magnesium tellurite molybdate in P312, trigonal by DFT-HSE06 -> minimum optical phonon frequency ω_min at the Γ point (imaginary modes negative) -247.8 cm-1